First-principles data

Formula, Symmetry, System, Method, Result
ZnCrTiS4, "Imma, #74", at 600 K, DFT-r2SCAN, median free path ℓ of the phonons that carry heat 73 nm; thermal-conductivity-weighted median phonon group velocity 3.2 km/s; median relaxation time τ of the heat carriers 20 ps
HfNb2Re3, "P4/mmm, #123", -, DFT-r2SCAN, 5d-projected local density of states at the Fermi level per eV per hafnium atom 0.21; 4d-projected local density of states at the Fermi level per eV per niobium atom 0.21; 5d-projected local density of states at the Fermi level per eV per rhenium atom 0.86
Ni3Pd3Se8, "R-3m, #166", -, DFT-HSE06, maximum magnitude of the atomic-sphere moment μ(Ni) 1.33 μB; maximum magnitude of the atomic-sphere moment μ(Pd) 0.22 μB
K2CdSiO4, "Pca21, #29", -, r²SCAN+rVV10, net magnetization 0.00 μB/atom